PBEsol run on Pb₇S₆Se in #148 finished: conventional cell volume (hexagonal axes, Z = 3) = 1095 Å³
PBE run on pyrite-type N₂Si finished: unit cell volume (12 atoms) = 89.40 Å³
r2SCAN run on ScZn in #221 finished: unit-cell volume = 1000 Å³, number of formula units Z = 27
r²SCAN+rVV10 run on Br₆CaHoK in #163 finished: conventional cell volume = 631.8 Å³, number of formula units Z = 2, volume per atom = 35.10 Å³